DFT results

CdHg4Se3Te2 (Cm) by hybrid DFT (HSE06) -> unit-cell volume 633.4 Å³, number of atoms in the cell 20
tetragonal Ba₃SiS₅ (I4/mcm) by DFT-PBE -> unit-cell volume 983.9 Å³, number of formula units Z 4, volume per atom 27.33 Å³
monoclinic ZrMoGe₂Si₂ (C2/m) by PET-OMAD-S (machine-learned potential) -> unit-cell volume (Z = 2) 187.0 Å³
rhombohedral ordered Sn₀.₂Ge₀.₈S₀.₄Te₀.₆ (R3m) by PET-OMAD-S (machine-learned potential) -> unit-cell volume (hexagonal axes, 30 atoms) 728.9 Å³
rhombohedral ordered In₀.₂Ga₀.₄Al₀.₄N (R3m) by SevenNet-l3i5 (machine-learned potential) -> unit-cell volume (hexagonal axes, 30 atoms) 363.2 Å³
In2GaN3 (P3m1) by DFT (r2SCAN) -> unit-cell volume (12 atoms) 170.1 Å³, volume per atom 14.18 Å³
rhombohedral CaZn₂Si (R3̄m) by PET-MAD-S 1.6 (machine-learned potential) -> unit-cell volume (hexagonal axes, 12 atoms) 237.7 Å³, volume per atom 19.81 Å³
monoclinic Ni₅Rh₂Cu₂ (C2/m) by DFT (r2SCAN) -> unit-cell volume 208.6 Å³, number of atoms in the cell 18
cubic Fe₇Pt (Im3̄m) by EAM (force field) -> unit-cell volume (Z = 2) 184.4 Å³, volume per atom 11.53 Å³
1T-NbS2 (P-3m1) by GFN1-xTB (tight binding) -> unit-cell volume 46.00 Å³, number of formula units Z 1
orthorhombic Cd₄AsSe₂I (Aem2) by DFT-PBEsol -> unit-cell volume 965.0 Å³, number of atoms in the cell 32, volume per atom 30.16 Å³
monoclinic SrMg₅Te₆ (C2/m) by DFT (r2SCAN) -> unit-cell volume (Z = 2) 677.4 Å³